Simulation summary

monoclinic K3ZnP2H (Cm, No. 8) was studied in r2SCAN, where its volume of the unit cell (14 atoms) equals 418.3 Å³.
tetragonal MnFeGe2 (P4/mmm, No. 123) was studied in N12, where its conventional cell volume (4 atoms) equals 47.04 Å³.
Within r2SCAN, orthorhombic-I zirconia (Pbca, No. 61) is found to have a unit cell volume of 283.4 Å³ and a number of formula units Z of 8.
FeCr2Te4 (Fd-3m) was studied in PBEsol, where its volume of the conventional unit cell equals 1349 Å³ and its number of formula units Z equals 8.
Within PET-OMat-S (machine-learned potential), tetragonal SrNi2In2 (I4/mmm, No. 139) is found to have a cell volume V of 212.4 Å³, a number of atoms in the cell of 10 and a volume per atom of 21.24 Å³.
Within PBEsol, cubic Ba2IrNiO6 (Fm-3m, No. 225) is found to have a unit cell volume (Z = 4) of 504.6 Å³ and a volume per atom of 12.61 Å³.
rhombohedral Ba2SrIn3Ge3H3 (R3, No. 146) was studied in HSE06, where its unit cell volume (hexagonal axes, 36 atoms) equals 837.4 Å³.
Within SevenNet-l3i5 (machine-learned potential), triclinic ordered Ta0.5Nb0.5W4Mo (P-1, No. 2) is found to have a unit cell volume of 196.5 Å³ and a number of atoms in the cell of 12.
Cs2Cd3Te4 (Ibam) was studied in r2SCAN+rVV10, where its conventional cell volume equals 1365 Å³ and its number of formula units Z equals 4.
Within PBEsol, trigonal BaZrNb2O8 (P-3m1, No. 164) is found to have a cell volume V of 215.0 Å³, a number of atoms in the cell of 12 and a volume per atom of 17.92 Å³.
GdAgHg7Cd3Te4Se8 (P1) was studied in r2SCAN+rVV10, where its unit-cell volume (Z = 1) equals 744.7 Å³.
CrW2CN2 (Amm2) was studied in PBE, where its cell volume equals 116.2 Å³, its number of atoms in the cell equals 12 and its volume per atom equals 9.681 Å³.
Within HSE06, rhombohedral NaLiCa2Br6 (R3, No. 146) is found to have a unit cell volume (hexagonal axes) of 898.7 Å³ and a number of formula units Z of 3.
Within r2SCAN, hexagonal KCdCO3F (P-6m2, No. 187) is found to have a unit cell volume of 98.05 Å³ and a number of atoms in the cell of 7.
Within r2SCAN, cubic PtPd (Pm-3m, No. 221) is found to have a unit cell volume (Z = 1) of 30.48 Å³.
Within r2SCAN, rhombohedral Al5P2AsSb2 (R3m, No. 160) is found to have a unit cell volume (hexagonal axes) of 731.2 Å³ and a number of formula units Z of 3.